Crystal & Space group & Case & Theory & Result \\
\hline
hexagonal Ta₂N & P3̄1m & - & Eliashberg theory (on r²SCAN's linear response, with PBEsol's spin-orbit correction) & Sommerfeld coefficient γ (r2SCAN, SOC-corrected where applicable) 3.03 mJ/(mol K²); superconducting transition temperature from anisotropic Eliashberg theory in r2SCAN, including any correction for spin-orbit coupling 0.5 K; λ_ep (r2SCAN, with any SOC correction) 0.42; r2SCAN superconducting transition temperature from isotropic Eliashberg theory including any spin-orbit correction 0.5 K; clean-limit λ_L (r2SCAN, SOC-corrected where applicable) 61 nm; clean-limit coherence length (r2SCAN, with any SOC correction) 1055 nm \\
SrCaSi4 & I-4m2 & spin-orbit: if heavy & r²SCAN with the coupling to phonons & Sommerfeld coefficient γ (r2SCAN, SOC-corrected where applicable) 5.24 mJ/(mol K²) \\